Crystal, Symmetry, Functional, Result
Ba1 F6 K1 Rh1, F-43m, DFT-r2SCAN, unit cell volume 540.4 Å³; number of formula units Z 4
Cs1 Dy3 Se5, Pnma, r2SCAN+rVV10, unit cell volume 1106 Å³; number of atoms in the cell 36
Nb2CdC, P63/mmc, DFT-r2SCAN, unit-cell volume (Z = 2) 126.2 Å³
Al1 As1 In1 Sb1, P3m1, DFT-PBEsol, unit cell volume 228.2 Å³; number of formula units Z 2
As1 Mo6 Si1, Pm-3, DFT-PBE, unit-cell volume 119.8 Å³; number of atoms in the cell 8
Cr1 Ta1 W1, P-4m2, PET-OMat-S (machine-learned potential), conventional cell volume 189.0 Å³; number of atoms in the cell 12; volume per atom 15.75 Å³
Fe3Co5NiGe3, P3m1, DFT-r2SCAN, volume of the conventional unit cell (Z = 1) 140.3 Å³
Cd2 S3 Sn1, P-3m1, DFT (LDA), cell volume 121.6 Å³; number of formula units Z 1
Ba1 Cd1 O2, Pnma, MACE-MPA-0 (machine-learned potential), cell volume 284.1 Å³; number of formula units Z 4; volume per atom 17.76 Å³
MoSi2-type Au2Al, -, DFT-r2SCAN, conventional cell volume 98.23 Å³; number of atoms in the cell 6
Cu1 Si3 Sr1, I4mm, DFT-PBEsol, unit cell volume 174.9 Å³; number of atoms in the cell 10
t-lanthanum niobate, -, DFT-r2SCAN, cell volume 339.8 Å³; number of atoms in the cell 24
Al2 B3 In1 N6, P3m1, DFT-PBE, cell volume 108.9 Å³; number of atoms in the cell 12; volume per atom 9.075 Å³
Hg1 I5 La1, Pm, r2SCAN+rVV10, volume of the unit cell 610.8 Å³; number of atoms in the cell 14
Ti2RuNiP2, I-42d, MACE-MPA-0 (machine-learned potential), unit cell volume 357.3 Å³; number of formula units Z 4
Ga2 P6 Sr5, Pbam, r2SCAN+rVV10, volume of the unit cell 647.4 Å³; number of atoms in the cell 26; volume per atom 24.90 Å³
Sb2O3 (antimony trioxide), Cc, r2SCAN+rVV10, volume of the unit cell 325.6 Å³; number of atoms in the cell 20
Au4 Hf1 Mg3, P4/mmm, DFT (LDA), volume of the unit cell (8 atoms) 137.3 Å³
As4 Re1 Rh3, Pm, PET-OMat-S (machine-learned potential), volume of the conventional unit cell (8 atoms) 127.5 Å³; volume per atom 15.94 Å³
Nb2 Se3, P2_1/m, DFT-r2SCAN, unit-cell volume 206.5 Å³; number of formula units Z 2
Na4V3MnO8, P-1, PBE+U, unit cell volume 177.6 Å³; number of formula units Z 1
C10 Cs6 K4 Pd3 Pt2, C2/m, DFT-r2SCAN, volume of the conventional unit cell 1356 Å³; number of formula units Z 2; volume per atom 27.12 Å³
Ni3 Pd1, Cmmm, EAM (force field), unit-cell volume (Z = 2) 96.45 Å³
Ga1 Pd2 Pt6, Imm2, PET-MAD-S 1.6 (machine-learned potential), cell volume V (18 atoms) 271.1 Å³; volume per atom 15.06 Å³